DFT results

HSE06 predicts that Fe2 Hf1 O8 Pa1 [I-4m2, no. 119] has a sizes of the largest moments within atomic spheres (Fe) of 3.66 μB.
HSE06 predicts that Ca1 O8 Rh3 Sr2 [R3m, no. 160] has a sizes of the largest moments within atomic spheres (Rh) of 0.18 μB.
HSE06 gives Cl6 Ni1 Pd1 Rb2 [Fm-3m, no. 225] a sizes of the largest moments within atomic spheres (Ni) of 1.59 μB and a sizes of the largest moments within atomic spheres (Pd) of 1.23 μB.
HSE06 gives NaTaVO5 [C2/c] a sizes of the largest moments within atomic spheres (V) of 0.72 μB.